## Y6NiAs2 [P-62m]
DFT-r2SCAN results
As NQCC (absolute value): 16.8 MHz
highest ν_NQR(As): 8.40 MHz

## K2NaCaCl5 [No. 36]
r2SCAN+rVV10 results
Ca NQCC (absolute value): 1.53 MHz
highest ν_NQR(Ca): 0.309 MHz

## Sc2AsTe [No. 166]
DFT-r2SCAN results
As NQCC (absolute value): 2.11 MHz
highest ν_NQR(As): 1.05 MHz
electric field gradient Vzz at Te: 4.07 ×10²¹ V/m²
asymmetry parameter of the electric field gradient at Te: 0.00

## CaGaSn2 [No. 139]
DFT-r2SCAN results
Ga NQCC (absolute value): 20.0 MHz
highest ν_NQR(Ga): 10.0 MHz
electric field gradient Vzz at Sn: -9.73 ×10²¹ V/m²
asymmetry parameter of the electric field gradient at Sn: 0.00

## Rb2KNiF6 [I4/mmm]
r2SCAN+U results
K NQCC (absolute value): 1.54 MHz
highest ν_NQR(K): 0.772 MHz
electric field gradient Vzz at Ni: 15.9 ×10²¹ V/m²
asymmetry parameter of the electric field gradient at Ni: 0.00
Ni NQCC (absolute value): 62.4 MHz
highest ν_NQR(Ni): 31.2 MHz

## Sr2ZrVO6 [Pnma]
r2SCAN+U results
Zr NQCC (absolute value): 9.92 MHz
highest ν_NQR(Zr): 2.69 MHz
electric field gradient Vzz at V: 4.43 ×10²¹ V/m²
asymmetry parameter of the electric field gradient at V: 0.18
V NQCC (absolute value): 5.57 MHz
highest ν_NQR(V): 1.19 MHz

## Sc2AsP [No. 194]
DFT-r2SCAN results
As NQCC (absolute value): 3.81 MHz
highest ν_NQR(As): 1.91 MHz
electric field gradient Vzz at P: 0.17 ×10²¹ V/m²
asymmetry parameter of the electric field gradient at P: 0.00

## Gd2V2O7 [No. 227]
r2SCAN+U results
V NQCC (absolute value): 10.1 MHz
highest ν_NQR(V): 2.17 MHz

## Y2CoRuZn [Imm2]
DFT-r2SCAN results
Zn NQCC (absolute value): 23.2 MHz
highest ν_NQR(Zn): 6.47 MHz

## CuAu5Al [Cmcm]
DFT-r2SCAN results
Al NQCC (absolute value): 10.5 MHz
highest ν_NQR(Al): 3.05 MHz

## Mg2InGa5 [No. 55]
DFT-r2SCAN results
In NQCC (absolute value): 65.9 MHz
highest ν_NQR(In): 10.8 MHz

## Sc2Ti2C3 [No. 12]
DFT-r2SCAN results
Ti NQCC (absolute value): 30.3 MHz
highest ν_NQR(Ti): 6.49 MHz

## CaLa2Co2 [No. 65]
DFT-r2SCAN results
La NQCC (absolute value): 14.5 MHz
highest ν_NQR(La): 3.09 MHz
electric field gradient Vzz at Co: -1.93 ×10²¹ V/m²
asymmetry parameter of the electric field gradient at Co: 0.49
Co NQCC (absolute value): 19.6 MHz
highest ν_NQR(Co): 4.10 MHz

## Ti2PdSi2 [P4/mbm]
DFT-r2SCAN results
Pd NQCC (absolute value): 72.5 MHz
highest ν_NQR(Pd): 21.7 MHz
electric field gradient Vzz at Si: -1.92 ×10²¹ V/m²
asymmetry parameter of the electric field gradient at Si: 0.54

## RbTl2BiBr6 [No. 146]
r2SCAN+rVV10 results
Bi NQCC (absolute value): 0.822 MHz
highest ν_NQR(Bi): 0.137 MHz

## Pb2GaSbS5 [No. 36]
DFT-r2SCAN results
Sb NQCC (absolute value): 218 MHz
highest ν_NQR(Sb): 65.3 MHz

## Na3Mn2CrS6 [No. 12]
DFT-r2SCAN results
Cr NQCC (absolute value): 12.5 MHz
highest ν_NQR(Cr): 6.49 MHz

## Ba2SrGaO [P4/mmm]
r2SCAN+rVV10 results
Sr NQCC (absolute value): 105 MHz
highest ν_NQR(Sr): 17.5 MHz
electric field gradient Vzz at Ga: 7.51 ×10²¹ V/m²
asymmetry parameter of the electric field gradient at Ga: 0.00
Ga NQCC (absolute value): 31.1 MHz
highest ν_NQR(Ga): 15.5 MHz

## CuMnP2O7 [C2]
r2SCAN+U results
Mn NQCC (absolute value): 67.7 MHz
highest ν_NQR(Mn): 20.1 MHz
electric field gradient Vzz at P: 6.43 ×10²¹ V/m²
asymmetry parameter of the electric field gradient at P: 0.14

## CoMn3N4 [I-42m]
DFT-r2SCAN results
N NQCC (absolute value): 0.369 MHz
highest ν_NQR(N): 0.294 MHz

## ScNi2Ge2Si [I4/mmm]
DFT-r2SCAN results
Ge NQCC (absolute value): 50.8 MHz
highest ν_NQR(Ge): 8.47 MHz
electric field gradient Vzz at Si: -0.78 ×10²¹ V/m²
asymmetry parameter of the electric field gradient at Si: 0.00

## Cs3NaTc2O8 [No. 12]
DFT-r2SCAN results
Tc NQCC (absolute value): 34.1 MHz
highest ν_NQR(Tc): 5.67 MHz

## Zr3ZnS [No. 63]
DFT-r2SCAN results
S NQCC (absolute value): 2.66 MHz
highest ν_NQR(S): 1.35 MHz

## CaPtBi [No. 186]
DFT-r2SCAN results
Bi NQCC (absolute value): 275 MHz
highest ν_NQR(Bi): 45.9 MHz